TiMn2Ga4 (I4/mmm, tetragonal) by r2SCAN meta-GGA → magnetic polarization J 0.56 T, electron spin polarisation at ε_F -25 %
AgBiCu2F8 (I422, tetragonal) by r²SCAN+U → Ag 4d orbital occupancy per atom 9.9, occupied Ag 4d band centre relative to the VBM -0.24 eV, Bi 6s orbital occupancy per atom 1.9, occupied Bi 6s band centre relative to the VBM -8.22 eV, Bi 6p orbital occupancy per atom 0.9, occupied Bi 6p band centre relative to the VBM -5.32 eV
Ge5Si (I-4m2, tetragonal) by DFT (PBEsol) → cell volume per atom 22.3 A^3/atom
LaMoO4 (Cmcm, orthorhombic) by r²SCAN+U → average self-force constant of La 179 N/m, average self-force constant of Mo 620 N/m, average self-force constant of O 199 N/m